cubic ZnTe(110) on a cuprite Cu2O(110) substrate by r2SCAN+rVV10 with HSE06 band edges -> valence offset (film less substrate) 0.04 eV, conduction offset (film less substrate) 0.12 eV
tetragonal AgGaS2(101) on a cubic Si(111) substrate, lattice match 2 by r2SCAN+rVV10 with HSE06 band edges -> valence offset (film less substrate) -1.11 eV, conduction offset (film less substrate) 0.0440 eV
Pn-3m Cu2O(110) on Fm-3m KCl(110) by r2SCAN+rVV10 with HSE06 band edges -> valence offset (film less substrate) 3.69 eV, conduction offset (film less substrate) -0.95 eV
calcium ferrite-type SrIn2O4(001) on a cubic Sc2O3(100) substrate by r2SCAN+rVV10 with HSE06 band edges -> valence offset (film less substrate) 0.02 eV, conduction offset (film less substrate) -2.18 eV
antiferroelectric PbZrO3(100) on a tetragonal HgCdTe2(100) [zincblende (110)] substrate by r2SCAN+rVV10 with HSE06 band edges -> valence offset (film less substrate) -0.84 eV, conduction offset (film less substrate) 2.26 eV